| Compound | Symmetry | Theory | Remark | Calculated VBM–CBM gap [eV] |
|---|---|---|---|---|
| AuLi3Se2 | R-3c | MS-B86bl | - | 2.50 |
| FeNd4OS6 | P6_3mc | HSE06 | 4f levels left out | 2.59 |